compound & space group & theory & result \\
\hline
W3MoS6Se2 & P3m1, trigonal & GFN1-xTB (tight binding) & unit cell volume 210.4 Å³; number of formula units Z 1; volume per atom 17.53 Å³ \\
A15 V3Sn & Pm-3n, cubic & SevenNet-0 (machine-learned potential) & unit cell volume 122.3 Å³; number of formula units Z 2; volume per atom 15.28 Å³ \\
HfTi3O8 & P-4m2 & GFN1-xTB (tight binding) & cell volume V 129.9 Å³; number of formula units Z 1 \\
Mg3Se4O10Cl2 & C2/m, monoclinic & r2SCAN+U & unit cell volume 575.3 Å³; number of formula units Z 2; volume per atom 15.14 Å³ \\